DFT-r2SCAN run on Ti2NbIn2 (C2/m) finished: quadrupole coupling size (Nb) = 45.4 MHz, highest NQR line (Nb) = 6.99 MHz, field gradient Vzz (In) = -14.6 ×10²¹ V/m², field gradient's asymmetry (In) = 0.24, quadrupole coupling size (In) = 273 MHz, highest NQR line (In) = 45.3 MHz
r²SCAN+rVV10 run on C12H28Cs2MgN12O22 (P-1) finished: quadrupole coupling size (Mg) = 1.14 MHz, highest NQR line (Mg) = 0.315 MHz
r²SCAN+U run on KCu2InF8 (I422) finished: quadrupole coupling size (Cu) = 90.5 MHz, highest NQR line (Cu) = 45.3 MHz, field gradient Vzz (In) = 2.41 ×10²¹ V/m², field gradient's asymmetry (In) = 0.00, quadrupole coupling size (In) = 45.1 MHz, highest NQR line (In) = 7.51 MHz
r²SCAN+rVV10 run on BaGa2Te2S2 (Cccm) finished: quadrupole coupling size (Ga) = 10.4 MHz, highest NQR line (Ga) = 5.63 MHz, field gradient Vzz (Te) = -34.7 ×10²¹ V/m², field gradient's asymmetry (Te) = 0.72, field gradient Vzz (S) = -9.48 ×10²¹ V/m², field gradient's asymmetry (S) = 0.44
DFT-r2SCAN run on KGaSiO4 (P31c) finished: quadrupole coupling size (Ga) = 8.19 MHz, highest NQR line (Ga) = 4.09 MHz, field gradient Vzz (Si) = 0.26 ×10²¹ V/m², field gradient's asymmetry (Si) = 0.00
DFT-r2SCAN run on K2ZrTe3O12 (R-3m) finished: quadrupole coupling size (Zr) = 17.4 MHz, highest NQR line (Zr) = 5.23 MHz, field gradient Vzz (Te) = -18.0 ×10²¹ V/m², field gradient's asymmetry (Te) = 0.26
r²SCAN+rVV10 run on CuInGa4Te8 (P-42m) finished: quadrupole coupling size (In) = 16.2 MHz, highest NQR line (In) = 2.69 MHz, field gradient Vzz (Ga) = -3.67 ×10²¹ V/m², field gradient's asymmetry (Ga) = 0.69, quadrupole coupling size (Ga) = 15.2 MHz, highest NQR line (Ga) = 8.16 MHz
DFT-r2SCAN run on Hf4InAlN2 (P-6m2) finished: quadrupole coupling size (Al) = 16.1 MHz, highest NQR line (Al) = 4.83 MHz, field gradient Vzz (N) = -0.20 ×10²¹ V/m², field gradient's asymmetry (N) = 0.00, quadrupole coupling size (N) = 0.097 MHz, highest NQR line (N) = 0.073 MHz
DFT-r2SCAN run on La2Au6Al3 (R-3c) finished: quadrupole coupling size (Al) = 4.16 MHz, highest NQR line (Al) = 1.20 MHz
DFT-r2SCAN run on CaMgAuIn (Cmc21) finished: quadrupole coupling size (Mg) = 4.32 MHz, highest NQR line (Mg) = 1.24 MHz, field gradient Vzz (In) = -4.39 ×10²¹ V/m², field gradient's asymmetry (In) = 0.01, quadrupole coupling size (In) = 82.0 MHz, highest NQR line (In) = 13.7 MHz
DFT-r2SCAN run on BaCu2Ga (Pmmn) finished: quadrupole coupling size (Cu) = 33.4 MHz, highest NQR line (Cu) = 16.8 MHz, field gradient Vzz (Ga) = 3.45 ×10²¹ V/m², field gradient's asymmetry (Ga) = 0.78, quadrupole coupling size (Ga) = 14.2 MHz, highest NQR line (Ga) = 7.81 MHz
DFT-r2SCAN run on SrLa2Ga4 (Immm) finished: quadrupole coupling size (La) = 5.71 MHz, highest NQR line (La) = 1.22 MHz
DFT-r2SCAN run on TiNi2Pt (Cmcm) finished: quadrupole coupling size (Ni) = 9.06 MHz, highest NQR line (Ni) = 4.68 MHz
DFT-r2SCAN run on CrPd12Cu6 (R-3) finished: quadrupole coupling size (Cu) = 3.46 MHz, highest NQR line (Cu) = 1.87 MHz
r²SCAN+U run on CuSbF7 (Imma) finished: quadrupole coupling size (Sb) = 165 MHz, highest NQR line (Sb) = 48.8 MHz
r²SCAN+rVV10 run on KLiNpTe3 (P21/m) finished: quadrupole coupling size (Li) = 0.028 MHz, highest NQR line (Li) = 0.016 MHz